DFT results

| Compound | Symmetry | Case | Functional | Remark | Result |
|---|---|---|---|---|---|
| monoclinic In2Tl3CsCl6 | No. 12 | - | r²SCAN+rVV10 | - | hole effective mass along [010] 0.71 mₑ; m* of holes at 10° from the c-axis 1.1 mₑ; hole effective mass at 10° from the a* axis 3.4 mₑ |
| ZrSiTe4 | Cmc21 | at 600 K | r²SCAN+rVV10 | - | frequency below which phonons contribute 50% of κ_L in 100 nm grains 44 cm-1; frequency below which phonons contribute 90% of κ_L in 100 nm grains 89 cm-1 |
| monoclinic OsPr2NaO6(11-3) | No. 14 | O-terminated, with 2 O beneath, from the bulk band edges | r²SCAN | 4f levels left out | surface electron affinity 3.39 eV |
| tetragonal HgAg2GeTe4 | No. 82 | electrons | r²SCAN+SOC | The undoped crystal's own electrons and holes change the coefficient by 10 μV/K or more up to 10¹⁸ per cm³ at 300 K, up to 10¹⁹ at 600 K and up to 10²⁰ at 900 K, and the second set's often at heavier doping and lower temperature too. Those values hang on the gap, and on giving electrons and holes the same relaxation time. r2SCAN usually makes a gap too narrow. HSE06 gives these bands a gap of 0.33 eV | maximum S²σ/τ at room temperature 3.8 ×10¹⁰ W/(m K² s); maximum S²σ/τ at 600 K 13 ×10¹⁰ W/(m K² s); maximum S²σ/τ at 900 K 24 ×10¹⁰ W/(m K² s) |